We ran r2SCAN + SOC on Li2HgP4O12 (P21/c) and found that its valence-band spin splitting is 0.00 meV, its valence-band spin-splitting strength αv is 0.00 eV Å, its spin-orbit-induced spin splitting in the conduction band is 0.00 meV and its spin-splitting coefficient αCB is 0.00 eV Å. When C5H6N2O2S (P-1, triclinic) is calculated with r2SCAN + SOC, the valence-band spin splitting is 0.00 meV, the valence-band spin-splitting strength αv is 0.00 eV Å, the spin-orbit-induced spin splitting in the conduction band is 0.00 meV and the spin-splitting coefficient αCB is 0.00 eV Å. When F2N3OP (P-1, triclinic) is calculated with r2SCAN + SOC, the valence-band spin splitting is 0.00 meV, the valence-band spin-splitting strength αv is 0.00 eV Å, the spin-orbit-induced spin splitting in the conduction band is 0.00 meV and the spin-splitting coefficient αCB is 0.00 eV Å. When Cs2ZnCl4 (Pnma) is calculated with r2SCAN + SOC, the valence-band spin splitting is 0.00 meV, the valence-band spin-splitting strength αv is 0.00 eV Å, the spin-orbit-induced spin splitting in the conduction band is 0.00 meV and the spin-splitting coefficient αCB is 0.00 eV Å.